Calculated properties

formula & space group & method & result \\
\hline
K3O4F & I4/mmm & HSE06 hybrid DFT & cell volume V 282.7 Å³; number of formula units Z 2 \\
La$_4$Ag$_2$O & I4/mmm & r2SCAN meta-GGA & cell volume V 385.9 Å³; number of atoms in the cell 14 \\